intermetallic MgTiZn₂ (space group No. 225)
functional: DFT (r2SCAN)
unscreened Drude plasma energy: 3.80 eV
ħω of the lowest plasmon: 13.60 eV
solar absorptance αs (opaque): 45 %
visible transmittance T_vis at a film thickness of 10 nm: 27 %
average imaginary part of the interband relative permittivity (800–2500 nm): 35

La2IrIn (space group Cmcm)
functional: DFT (r2SCAN)
unscreened Drude plasma energy: 3.30 eV
lowest of the three principal unscreened plasma energies: 2.08 eV
ħω of the lowest plasmon: 12.00 eV
−ε1/ε2 at 633 nm: 0.06
solar absorptance αs (opaque): 46 %
visible transmittance T_vis at a film thickness of 10 nm: 38 %